First-principles data

At the AM05 level, Mn1 Rb2 S4 Sn1 [I$\bar{4}$2m] shows a magnetic moment of 0.00 Bohr magnetons per atom.
At the DFT-r2SCAN level, YCuTh2O5S [P4/nmm] shows a magnetic moment of 0.00 Bohr magnetons per atom.
At the MS0 level, a Cl-on-Te substitution (Cl$_\text{Te}$) in Na1 O2 Rb5 Te1 [P4/mmm] (1 in every 4 substituted) (remark: doubtful: the moment doesn't fit the electron count, so bands are partly filled on this k-mesh) shows a total spin magnetic moment of the cell of 0.750 μB and a maximum atom-resolved spin moment of 0.010 μB.
According to DFT-r2SCAN, Ni12 Sn3 Ta1 [P4/mmm] has a formation energy per atom of -0.19 eV/atom.
According to r²SCAN+rVV10, Bi2 La1 Pd2 [P2$_1$/m] has a ⟨V$_{Bader}$⟩(La) of 24.7 Å^3, a ⟨V$_{Bader}$⟩(Pd) of 21.9 Å^3 and a ⟨V$_{Bader}$⟩(Bi) of 27.0 Å^3.
At the DFT-r2SCAN level, Ag2 Ca2 Zn1 [P4/mbm] shows a V/N of 24.1 Å3/atom.
At the DFT-HSE06 level, Mg5Zn2AlSbTe7 [Pmm2] shows a calculated E$_{gap}$ of 2.51 eV.
According to DFT-PBEsol, Al1 Ga1 N3 Sc1 [Imm2] has a lowest optical phonon frequency at Γ (imaginary shown as negative) of 162.2 cm^-1, a mean high-frequency relative permittivity of 7.904 and a directionally averaged long-wavelength refractive index of 2.811.
At the r²SCAN+rVV10 level, Br6 In2 Li1 Sc1 [P2$_1$/c] shows an E_above_hull of 10 meV/atom, a cohesive energy of 3.42 eV/atom and a mass density of 4.41 g/cm^3.
According to PET-OMat-S (machine-learned potential), F6 Nb1 Sr1 [Fm$\bar{3}$m] (-2.4% [110] uniaxial strain) has a V/N of 21.9 Å3/atom.
At the DFT (LDA) level, the (10-10) surface of MgPb3S2Se2 [R-3m] (5.9 Å film) shows a CBM depth below vacuum of 4.29 eV.
According to PET-OMAD-S (machine-learned potential), Pt3Rh [Pm-3m] (at 6 GPa) (remark: without LO-TO splitting) has an ω$_{max}$(Γ) of 224 cm^-1.